{"formula": "Zn₂(BO₃)(OH)·H₂O", "sg": "P1, triclinic", "xc": "r2SCAN+rVV10", "distance between the nearest hydrogen and oxygen atoms [Å]": 0.97, "distance between the nearest boron and oxygen atoms [Å]": 1.37, "distance between the nearest zinc and oxygen atoms [Å]": 1.91}
{"formula": "Au3Zn2Ga2", "sg": "C2/m", "xc": "r²SCAN", "distance between the nearest gold and gallium atoms [Å]": 2.56, "distance between the nearest gold and zinc atoms [Å]": 2.64}
{"formula": "BaGe7N10", "sg": "Pc", "xc": "r²SCAN", "distance between the nearest germanium and nitrogen atoms [Å]": 1.78, "distance between the nearest barium and nitrogen atoms [Å]": 2.84}
{"formula": "Zr₃C₂", "sg": "Fddd, orthorhombic", "xc": "r²SCAN", "distance between the nearest zirconium and carbon atoms [Å]": 2.27}
{"formula": "MnNiAs", "sg": "P6̄2m, hexagonal", "xc": "r²SCAN", "distance between the nearest nickel and arsenic atoms [Å]": 2.36, "distance between the nearest manganese and arsenic atoms [Å]": 2.55}
{"formula": "SrIrVO₆", "sg": "C2, monoclinic", "xc": "r²SCAN", "distance between the nearest vanadium and oxygen atoms [Å]": 1.75, "distance between the nearest iridium and oxygen atoms [Å]": 1.86, "distance between the nearest strontium and oxygen atoms [Å]": 2.48}
{"formula": "TlVBr₄", "sg": "C2/m, monoclinic", "xc": "r2SCAN+U+rVV10", "distance between the nearest vanadium and bromine atoms [Å]": 2.51, "distance between the nearest thallium and bromine atoms [Å]": 3.26}
{"formula": "Ni₂VSe₄", "sg": "P4̄2m, tetragonal", "xc": "r2SCAN+rVV10", "distance between the nearest vanadium and selenium atoms [Å]": 2.31, "distance between the nearest nickel and selenium atoms [Å]": 2.33}
{"formula": "ZrPd₃", "sg": "Pm3̄m, cubic", "xc": "r²SCAN", "distance between the nearest zirconium and palladium atoms [Å]": 2.83}
{"formula": "Li₆HgI₈", "sg": "Fm3̄m, cubic", "xc": "r2SCAN+rVV10", "distance between the nearest lithium and iodine atoms [Å]": 2.99, "distance between the nearest mercury and iodine atoms [Å]": 3.02}
{"formula": "Sc₂Ru₅GaSi₂", "sg": "P4/mbm, tetragonal", "xc": "r²SCAN", "distance between the nearest ruthenium and silicon atoms [Å]": 2.33, "distance between the nearest ruthenium and gallium atoms [Å]": 2.61, "distance between the nearest scandium and silicon atoms [Å]": 2.72}
{"formula": "Ba₄CaSn₃O₁₂", "sg": "Im3̄m, cubic", "xc": "r²SCAN", "distance between the nearest tin and oxygen atoms [Å]": 1.98, "distance between the nearest calcium and oxygen atoms [Å]": 2.24, "distance between the nearest barium and oxygen atoms [Å]": 2.98}
{"formula": "InSnCl₃", "sg": "R3̄, rhombohedral", "xc": "r2SCAN+rVV10", "distance between the nearest tin and chlorine atoms [Å]": 2.60, "distance between the nearest indium and chlorine atoms [Å]": 3.07}
{"formula": "GeSb₃Se₆", "sg": "R3, rhombohedral", "xc": "r2SCAN+rVV10", "distance between the nearest germanium and selenium atoms [Å]": 2.47, "distance between the nearest antimony and selenium atoms [Å]": 2.60}
{"formula": "ordered Sn₀.₂₅Ge₀.₇₅Se", "sg": "Pm, monoclinic", "xc": "r2SCAN+rVV10", "distance between the nearest germanium and selenium atoms [Å]": 2.54, "distance between the nearest tin and selenium atoms [Å]": 2.73}
{"formula": "ZrV6Ge6", "sg": "P6/mmm", "xc": "r²SCAN", "distance between the nearest vanadium and germanium atoms [Å]": 2.57, "distance between the nearest zirconium and germanium atoms [Å]": 2.84}